First-principles data

## rhombohedral Cs₃Ag₃Sb₂ (R3̄m)
LDA results
cell volume (hexagonal axes, 24 atoms): 820.0 Å³